| compound | symmetry | functional | result |
|---|---|---|---|
| manganese chloride (MnCl₂) | C2/m, No. 12 | vdW-DF-cx | unit cell volume 133.9 Å³; number of formula units Z 2 |
| ditungsten nitride (W₂N) | P6₃/mmc, No. 194 | DFT-PBEsol | unit cell volume (6 atoms) 71.82 Å³ |
| Cu₂SSe | P3m1, No. 156 | PBE+D3(BJ) | unit cell volume 214.1 Å³; number of formula units Z 3; volume per atom 17.84 Å³ |
| AgBr₅Li₄ | I4/mmm, No. 139 | vdW-DF-cx | unit cell volume 424.8 Å³; number of atoms in the cell 20 |
| HgNa₂S₂ | P2₁/c, No. 14 | r2SCAN+rVV10 | unit cell volume (Z = 2) 228.7 Å³; volume per atom 22.87 Å³ |
| FeMg₇O₈ | Fm-3m, No. 225 | r2SCAN+U | unit cell volume (Z = 4) 602.9 Å³; volume per atom 9.420 Å³ |
| GeLaSi₃Th | Imm2, No. 44 | DFT-HSE06 | unit cell volume (12 atoms) 258.5 Å³ |
| C₁₄LiO₉Ta₅Ti₁₆ | Cm, No. 8 | DFT-r2SCAN | unit cell volume (Z = 2) 971.1 Å³ |
| scheelite-type PWO | - | r2SCAN0 | unit cell volume 357.6 Å³; number of atoms in the cell 24 |
| zinc silicon phosphide (ZnSiP₂) | P3m1, No. 156 | r2SCAN+rVV10 | unit cell volume (4 atoms) 75.81 Å³ |
| F₂HfS | P4/mmm, No. 123 | DFT-PBEsol | unit cell volume (Z = 1) 82.12 Å³; volume per atom 20.53 Å³ |
| C₅H₈N₄O₂ | Pca2₁, No. 29 | r2SCAN+rVV10 | unit cell volume (76 atoms) 675.6 Å³ |
| La3CP | Cmcm | DFT-r2SCAN | unit cell volume 496.5 Å³; number of atoms in the cell 20 |
| BaSr2SnS4 | Cm | r2SCAN+rVV10 | unit cell volume (16 atoms) 457.4 Å³ |
| PtSn₄Te₁₀ | P-3m1, No. 164 | rev-vdW-DF2 | unit cell volume (Z = 1) 446.7 Å³ |
| MgS₂Te₂Zn₃ | R3m, No. 160 | DFT-r2SCAN | unit cell volume (hexagonal axes) 598.9 Å³; number of atoms in the cell 24 |
| BInP₂ | P3m1, No. 156 | DFT-PBE | unit cell volume (Z = 1) 73.57 Å³ |
| Ge₂MgO₆Zn | R3, No. 146 | SevenNet-l3i5 (machine-learned potential) | unit cell volume (hexagonal axes, 30 atoms) 306.7 Å³ |
| AlAuCuInTe₄ | I-4, No. 82 | DFT (LDA) | unit cell volume 456.7 Å³; number of formula units Z 2 |
| CuGaHg₂Se₄ | Aem2, No. 39 | DFT-PBEsol | unit cell volume 802.0 Å³; number of atoms in the cell 32 |
| AsIn₂Sb | P4/nmm, No. 129 | r2SCAN+D3(BJ) | unit cell volume (8 atoms) 208.8 Å³ |
| Cu₂O₄Zn | I4₁/amd, No. 141 | r2SCAN+U | unit cell volume 304.6 Å³; number of formula units Z 4; volume per atom 10.88 Å³ |
| CSnV₃ | Cmcm, No. 63 | PET-OMAD-S (machine-learned potential) | unit cell volume (20 atoms) 265.8 Å³ |
| hexagonal close-packed yttrium | - | revPBE | unit cell volume (2 atoms) 67.56 Å³ |